With r²SCAN, we obtain for Sr2Pd4Ga3Ge (P-4m2) a ΔE<sub>hull</sub> of 44 meV/atom, an energy of cohesion of 3.97 eV per atom, a total density of states (TDOS) at E<sub>F</sub> of 0.45 per eV per atom, a band value of the electronic specific heat coefficient of 10.7 mJ/(mol K²) and a mass density of 7.37 g/cc.